Simulation summary

α-quartz SiO2 by DFT (PBE) → conventional cell volume (9 atoms) 120.9 Å³